CaIr2Al9 (I41/amd) | r2SCAN | E above hull 54 meV atom⁻¹ | cohesive energy E<sub>c</sub> 4.62 eV per atom | total density of states (TDOS) at E<sub>F</sub> 0.40 per eV per atom | band-structure Sommerfeld coefficient γ<sub>band</sub> 11.3 mJ/(mol K²) | theoretical density 5.59 g cm⁻³ | SOC-corrected formation energy -0.560 eV per atom
ThCr2Si2-type PrCo2Si2 (I4/mmm) | r2SCAN | E above hull 0.0 meV atom⁻¹ | total density of states (TDOS) at E<sub>F</sub> 0.50 per eV per atom | band-structure Sommerfeld coefficient γ<sub>band</sub> 5.85 mJ/(mol K²) | theoretical density 6.65 g cm⁻³ | total moment (4f moments not included) 0.00 μB per formula unit
Sn<sub>12</sub>Pt<sub>11</sub>Sr<sub>6</sub> (Ibam) | r2SCAN | E above hull 0.0 meV atom⁻¹ | cohesive energy E<sub>c</sub> 4.73 eV per atom | total density of states (TDOS) at E<sub>F</sub> 0.41 per eV per atom | band-structure Sommerfeld coefficient γ<sub>band</sub> 28.1 mJ/(mol K²) | theoretical density 9.97 g cm⁻³ | SOC-corrected formation energy -0.830 eV per atom
Zn<sub>4</sub>Ir<sub>2</sub>La (P4<sub>2</sub>/mnm) | r2SCAN | E above hull 31 meV atom⁻¹ | cohesive energy E<sub>c</sub> 3.92 eV per atom | total density of states (TDOS) at E<sub>F</sub> 0.34 per eV per atom | band-structure Sommerfeld coefficient γ<sub>band</sub> 5.60 mJ/(mol K²) | theoretical density 10.83 g cm⁻³ | SOC-corrected formation energy -0.461 eV per atom